As4MnNi3Sr2 (P-4m2, no. 115) by r2SCAN meta-GGA → energy above the hull (EAH) 38 meV/atom, atomisation energy per atom 3.97 eV/atom, density of states at the Fermi level 0.34 per eV per atom, bare Sommerfeld coefficient 8.1 mJ/(mol K²), ρ 6.54 g/cm³